r²SCAN predicts that VCoGe in Pnma has a magnetic moment of 0.00 μB per formula unit.